With r2SCAN+U, we obtain for ZnFeGe2O6 (C2/c) a unit cell volume (40 atoms) of 452.8 Å³.
Calculations on SeS2 (P-3m1) with PBEsol+D3(BJ) yield a unit cell volume (3 atoms) of 56.80 Å³ and a volume per atom of 18.93 Å³.
With LAK, we obtain for Ag<sub>2</sub>CdPb (F-43m) a unit cell volume (Z = 4) of 389.2 Å³.
With r2SCAN+rVV10, we obtain for Y<sub>2</sub>(BF<sub>4</sub>)F<sub>5</sub> (P2<sub>1</sub>/m) a unit cell volume (24 atoms) of 299.8 Å³ and a volume per atom of 12.49 Å³.
With DFT-r2SCAN, we obtain for SrHg3 (P63/mmc) a unit cell volume (Z = 2) of 217.9 Å³.
Calculations on Pd<sub>3</sub>NiSiGe<sub>3</sub> (Pm) with DFT-r2SCAN yield a unit cell volume (8 atoms) of 121.0 Å³.
With DFT-PBEsol, we obtain for Na4AgAlSn2 (C2/m) a unit cell volume of 415.3 Å³ and a number of atoms in the cell of 16.
Calculations on InSbS (C2/m) with PET-OMat-S+D3(BJ) (machine-learned potential) yield a unit cell volume of 336.8 Å³ and a number of formula units Z of 4.
With DFT-r2SCAN, we obtain for Ca2Au6Si3 (P-62m) a unit cell volume of 216.7 Å³ and a number of atoms in the cell of 11.
Calculations on orthorhombic SiP with DFT-PBE (remark: it relaxed far from the starting structure) yield a unit cell volume (Z = 24) of 1155 Å³.
With r2SCAN+U, we obtain for Mn<sub>2</sub>PtO<sub>6</sub> (Pbcn) a unit cell volume (Z = 4) of 347.4 Å³ and a volume per atom of 9.650 Å³.
Calculations on Sc<sub>5</sub>TiZn<sub>6</sub> (Immm) with MACE-MPA-0 (machine-learned potential) yield a unit cell volume (Z = 2) of 431.8 Å³.
With DFT-PBE, we obtain for SrAl<sub>2</sub>ZrO<sub>6</sub> (Imm2) a unit cell volume (20 atoms) of 212.5 Å³.
Calculations on BaSrSnS<sub>4</sub> (I4mm) with DFT-HSE06 yield a unit cell volume (Z = 2) of 376.4 Å³ and a volume per atom of 26.89 Å³.
Calculations on ordered Ga<sub>0.2</sub>Al<sub>0.8</sub>As (I-4m2) with DFT-PBEsol yield a unit cell volume (20 atoms) of 457.7 Å³ and a volume per atom of 22.88 Å³.
Calculations on WTiO<sub>4</sub> (I-4m2) with WC yield a unit cell volume (12 atoms) of 130.0 Å³.
Calculations on CsZr<sub>3</sub>Se<sub>6</sub> (P-31m) with DFT-r2SCAN yield a unit cell volume of 340.5 Å³ and a number of atoms in the cell of 10.
Calculations on hexagonal Ho(OH)<sub>3</sub> with DFT-r2SCAN yield a unit cell volume (14 atoms) of 118.0 Å³ and a volume per atom of 8.430 Å³.
Calculations on RbLu2NbO6 (C2/m) with DFT-HSE06 yield a unit cell volume (Z = 4) of 559.2 Å³.
With vdW-DF-cx, we obtain for Pt<sub>2</sub>Al<sub>3</sub> (P-3m1) a unit cell volume (Z = 1) of 79.90 Å³ and a volume per atom of 15.98 Å³.
With DFT-r2SCAN, we obtain for CuAu-ordered Ga<sub>0.5</sub>Al<sub>0.5</sub>N (P-4m2) a unit cell volume of 43.56 Å³ and a number of atoms in the cell of 4.
With DFT-HSE06, we obtain for Zn2Sb2O7 (C2/m) a unit cell volume (22 atoms) of 320.7 Å³.
With PET-OMat-S (machine-learned potential), we obtain for Ba<sub>2</sub>Mg<sub>3</sub>CdGe<sub>4</sub> (C222) a unit cell volume of 505.8 Å³ and a number of formula units Z of 2.
With r2SCAN+D3(BJ), we obtain for BaSrTi2O6 (P4mm) a unit cell volume (10 atoms) of 123.0 Å³ and a volume per atom of 12.30 Å³.